Within r2SCAN, Be2NiO3(100) [Cmc21] is found to have a surface energy of 1.09 J/m².
C20H28N6O6 [P-1] was studied in r²SCAN+rVV10 shifted to the HSE06 gap, where its refractive index at 589 nm (at 53° from b) equals 1.51, its refractive index at 589 nm (at 38° from a) equals 1.77 and its refractive index at 589 nm (at 37° from b) equals 1.83.
LaPd4In2 [I4/mmm] was studied in r2SCAN, where its shear modulus equals 32.6 GPa, its Young's modulus equals 89.5 GPa, its Poisson ratio equals 0.37, its density equals 9.78 g/cm³, its hydrostatic bulk modulus equals 116 GPa and its universal anisotropy index equals 0.17.
Ho3NTe3 [P21/c] was studied in r²SCAN+rVV10 shifted to the HSE06 gap (remark: 4f levels left out), where its calculated onset above band gap equals 0.39 eV, its onset of direct absorption at 10 per μm equals 2.46 eV, its direct absorption at 589 nm equals 0.57 per μm and its efficiency of an ideal solar cell 0.5 μm thick by direct absorption equals 17.1 %.
Within r2SCAN, CoBe2 [Cmcm] is found to have a spin polarisation of the current, negative for the minority spin of 0.00 %, a lowest plasma frequency of any direction of 3.79 eV, a highest plasma frequency of any direction of 6.40 eV, a resistivity times mean free path of 10.7 10⁻¹⁶ Ω m², a resistivity times mean free path, along the best axis of 6.7 10⁻¹⁶ Ω m² and a resistivity times mean free path, along the worst axis of 16.3 10⁻¹⁶ Ω m².
Within r²SCAN+rVV10, BaFe2Se3 [Pmc21] is found to have a mean phonon frequency (Ba) of 64 cm-1, a mean phonon frequency (Fe) of 197 cm-1 and a mean phonon frequency (Se) of 136 cm-1.
Within r2SCAN, V6CrCo [Cmmm] (remark: metallic, and in good metals electrons carry most of the heat) is found to have a bulk over shear modulus of 3.57, a longitudinal sound speed of 6.27 km/s, a transverse sound speed of 2.83 km/s, a mean sound speed of 3.19 km/s, a Debye temperature of 410 K and a minimum lattice thermal conductivity of 1.2 W/(m K).
YPt7Ge2 [I4/mmm] was studied in r2SCAN, where its field gradient Vzz (Y) equals -0.96 ×10²¹ V/m², its field gradient's asymmetry (Y) equals 0.00, its field gradient Vzz (Ge) equals 0.62 ×10²¹ V/m², its field gradient's asymmetry (Ge) equals 0.00, its quadrupole coupling size (Ge) equals 2.92 MHz and its highest NQR line (Ge) equals 0.487 MHz.
Within r2SCAN, VRh2Pt8 [C2/m] is found to have a site moments (V) of -1.08 μB and a site moments (Rh) of 0.62 μB.
Within r2SCAN, La2NiCu3Ga4 [P-4m2] is found to have a quadrupole coupling size (Ni) of 3.05 MHz and a highest NQR line (Ni) of 1.52 MHz.
Within r2SCAN, TlMnAs3S6 [P31c] is found to have a hole mass (in the ab plane) of 6.4 m_e and a hole mass (along c) of 3.2 m_e.
BaPdSn3(001) [I4mm] (Ba termination above Sn) was studied in r2SCAN, where its work function equals 2.09 eV.
Within r²SCAN+U+rVV10, K2CrI4 [I4/mmm] is found to have a spin polarisation of current of 100 %.
CsRbAgCuTe2 [P-6m2] (2 + 2 superlattice) was studied in HSE06, where its energy of formation equals -0.75 eV per atom.
Within PBE0, an Al–N defect pair (Al_Si–N_O) in ZrSiO4 (zirconium silicate) [I41/amd] (remark: Al_Si–N_O(+4) has rearranged away from the named sites; N_O(+5) can rearrange into a lower defect; N_O(+5) may not be converged; the host may rearrange around N_O(+5)) is found to have a binding energy (positive if they attract) (Al_Si(-1) + N_O(+5) → Al_Si–N_O(+4)) of 4.44 eV.
Within r²SCAN+U, CrNbO4 (chromium niobate) [I41md] (at 300 K) is found to have a median free path (heat carriers) of 33 nm, a median speed (heat carriers) of 4.0 km/s and a median lifetime (heat carriers) of 5.5 ps.